We ran r²SCAN+rVV10 on C8H14N2O5 (Cc, No. 9) and found that its E_hull is 119 meV atom⁻¹, its cohesive energy per atom is 4.59 eV atom⁻¹ and its theoretical density is 1.50 g/cm3.
We ran r²SCAN with HSE06 band edges on antisite germanium on the boron sublattice (GeB) in stillwellite-type LaGeBO5 (P31, No. 144) (remark: further charges may be stable) and found that its ε(+/−) − E_v is 3.75 eV and its E_c − ε(+/−) is 2.34 eV.
When CaAl2Te4 (P4/nbm, No. 125) is calculated with r²SCAN and r²SCAN+rVV10, the electronic part of the relative permittivity (ε_el) is 7.15, the ε_ion is 5.18, the optical refractive index is 2.67, the optical birefringence is 0.272, the optical reflectivity at photon energies below E_g is 0.208 and the electronic polarizability α_e is 35.1 Å³ per formula unit.
When K3ErF6 (P21/c) is calculated with r²SCAN, the r2SCAN high-frequency relative permittivity is 1.95.